Computed values

a film of HoAs(100) [Fm-3m] on BaCu4S3(010) [Cmcm] was studied in r2SCAN+rVV10 with HSE06 band edges (remark: this method failed a lab check: a barrier's change between two metals on one substrate; 4f levels left out), where its Schottky barrier to the conduction band equals -0.05 eV and its Schottky barrier to the valence band equals 0.92 eV.
Within r2SCAN+rVV10 with HSE06 band edges, a film of YSe(100) [Fm-3m] on NaBiO3(0001) [R-3] (remark: this method failed a lab check: a barrier's change between two metals on one substrate) is found to have a Schottky barrier to the conduction band of -0.764 eV and a Schottky barrier to the valence band of 3.40 eV.